Computed values

According to PBEsol, orthorhombic AuLaSrSTe2 in Cmcm ((001) in-plane biaxial strain of +1.6%, no out-of-plane cell relaxation) has a minimum optical phonon frequency ω_min at the Γ point (imaginary modes negative) of 17.81 cm-1. According to PBEsol, cubic AlB3N4 in P-43m (uniaxial strain ε = +3% along [111]) has a minimum optical phonon frequency ω_min at the Γ point (imaginary modes negative) of 449.3 cm-1, an isotropic average of the lattice thermal conductivity tensor at 300 K of 101.9 W m⁻¹ K⁻¹, a 300 K lattice thermal conductivity (LTC) transverse to the c axis of 106.9 W m⁻¹ K⁻¹, a κL,c(300 K) of 91.94 W m⁻¹ K⁻¹ and an average lattice thermal conductivity of the isotopically pure crystal at 300 K of 106.5 W m⁻¹ K⁻¹. According to r²SCAN, rhombohedral ZnCuSr2 in R3m (lattice parameters set to Sr2PtZn values) has a minimum optical phonon frequency ω_min at the Γ point (imaginary modes negative) of 64.88 cm-1. According to PBEsol, tetragonal Ga3AgRh2 in P4/mmm has a minimum optical phonon frequency ω_min at the Γ point (imaginary modes negative) of 55.56 cm-1, a phonon-limited in-plane resistivity ρab at 300 K of 35.24 micro-ohm cm, a phonon-limited resistivity along the c axis at 300 K of 26.22 micro-ohm cm, an electron-phonon mass enhancement parameter λ of 0.514 and an electron mean free path (EMFP) at 300 K of 6.465 nm. At the PBEsol level, rhombohedral NiCo2Ge2 in R3m (at p = 8 GPa) shows a minimum optical phonon frequency ω_min at the Γ point (imaginary modes negative) of 148.6 cm-1. According to PBEsol, hexagonal SnAu2Ba2As in P-6m2 has a minimum optical phonon frequency ω_min at the Γ point (imaginary modes negative) of 41.52 cm-1, a phonon-limited in-plane resistivity ρab at 300 K of 83.05 micro-ohm cm, a phonon-limited resistivity along the c axis at 300 K of 1303 micro-ohm cm, an electron-phonon mass enhancement parameter λ of 0.705 and an electron mean free path (EMFP) at 300 K of 3.333 nm. According to PET-MAD-S 1.6+D3(BJ) (machine-learned potential), rhombohedral SnAuAs in R3m has a minimum optical phonon frequency ω_min at the Γ point (imaginary modes negative) of 60.49 cm-1. According to PBEsol, tetragonal MoGeP in P4/nmm has a minimum optical phonon frequency ω_min at the Γ point (imaginary modes negative) of 128.9 cm-1. At the HSE06 level, tetragonal CuAgCaSi2 in I-4m2 (at p = 6 GPa) shows a minimum optical phonon frequency ω_min at the Γ point (imaginary modes negative) of 119.8 cm-1. According to HSE06, tetragonal Fe3MoSi2 in P4/mmm (uniaxial strain ε = -0.8% along [001]) has a minimum optical phonon frequency ω_min at the Γ point (imaginary modes negative) of 142.1 cm-1. At the r²SCAN level, Ti2PtPdGa2 in P-6m2 (at 8 GPa) shows a minimum optical phonon frequency ω_min at the Γ point (imaginary modes negative) of 83.81 cm-1. At the PET-MAD-S 1.6 (machine-learned potential) level, triclinic Mo2W in P-1 shows a minimum optical phonon frequency ω_min at the Γ point (imaginary modes negative) of 99.72 cm-1. According to rev-vdW-DF2, tetragonal diplatinum silicide has a minimum optical phonon frequency ω_min at the Γ point (imaginary modes negative) of 134.3 cm-1. At the r2SCAN+D3(BJ) level, orthorhombic SiSSe in Ima2 shows a minimum optical phonon frequency ω_min at the Γ point (imaginary modes negative) of 63.94 cm-1. According to PET-MAD-S 1.6 (machine-learned potential), monoclinic SnZnCu2Se3Te in Cm (ε_biax = +2.4% in the (001) plane) has a minimum optical phonon frequency ω_min at the Γ point (imaginary modes negative) of 60.61 cm-1. At the rVV10 level, monoclinic SnHf2S4TeSe in Cm ([100]–[010] shear strain: +1.12%) shows a minimum optical phonon frequency ω_min at the Γ point (imaginary modes negative) of 37.97 cm-1. At the PBEsol level, orthorhombic ZnK2Se2 in Ibam (lattice parameters set to K2ZnTe2 values) shows a minimum optical phonon frequency ω_min at the Γ point (imaginary modes negative) of 40.71 cm-1. At the SevenNet-l3i5 (machine-learned potential) level, orthorhombic Ag3Pt2 in Immm shows a minimum optical phonon frequency ω_min at the Γ point (imaginary modes negative) of 38.11 cm-1. According to r²SCAN, tetragonal SnIr3V2 in P4/mmm has a minimum optical phonon frequency ω_min at the Γ point (imaginary modes negative) of 43.15 cm-1. At the SevenNet-0 (machine-learned potential) level, monoclinic Rh3Co8 in C2/m shows a minimum optical phonon frequency ω_min at the Γ point (imaginary modes negative) of 74.46 cm-1. According to r²SCAN, Be2CdZn3Te6 in P3m1 has a minimum optical phonon frequency ω_min at the Γ point (imaginary modes negative) of 25.08 cm-1, a mean electronic dielectric constant ε∞ of 7.476 and a long-wavelength index of refraction (isotropic average) of 2.734. At the PBEsol level, A15 IrMo3 (uniaxial strain ε = +2% along [111]) shows a minimum optical phonon frequency ω_min at the Γ point (imaginary modes negative) of 85.31 cm-1. At the rev-vdW-DF2 level, BN in P-6m2 (-4.5% uniaxial strain along [1-100], other dimensions held) shows a minimum optical phonon frequency ω_min at the Γ point (imaginary modes negative) of 44.30 cm-1. At the GAM level, trigonal Zn2Ni2NbTi in P-3m1 shows a minimum optical phonon frequency ω_min at the Γ point (imaginary modes negative) of 76.31 cm-1.